Compound; Space group; Case; Theory; Calculated band gap [eV]
Al6PAs3Sb2; P3m1, trigonal; at the lattice parameters of Ga6PAs3Sb2; GAM; 0.29
C6H8S4; P1, triclinic; under 4 GPa pressure; HSE06+D3(BJ); 2.89